Formula & Space group & Functional & Remark & net magnetisation per formula unit [μB] \\
\hline
ReSn3S6Se2 & Pm & MGGAC & another spin order may be lower & 1.82 \\
Cd4TlBiAs4 & P2/m & r2SCAN & - & 0.00 \\
rhombohedral Mn$_{3}$Fe$_{3}$Co & R3m & r2SCAN & not the ground state & 21.37 \\
rhombohedral GdY & R$\bar{3}$m & PBE & not the ground state & 7.28 \\
rhombohedral Fe$_{2}$Co$_{2}$Al & R$\bar{3}$m & r2SCAN & - & 8.51 \\
monoclinic Ba$_{2}$AcN$_{2}$I & Pc & r2SCAN & - & 0.00 \\
orthorhombic AgSr$_{2}$BiS$_{4}$ & Cmmm & r2SCAN & - & 0.00 \\
monoclinic BaHSCl & C2/m & vdW-DF-cx & - & 0.00 \\
cubic double perovskite CoPb$_{2}$TeO$_{6}$ & - & LAK & not the ground state & 3.0 \\
MgCoAu2B & P4/mmm & PBEsol & another spin order may be lower & 0.85 \\
orthorhombic Ca$_{2}$SiB$_{7}$ & Pmc2$_{1}$ & r2SCAN & - & 0.00 \\
rhombohedral Fe$_{3}$Cu$_{2}$ & R$\bar{3}$m & HISS & not the ground state & 8.71 \\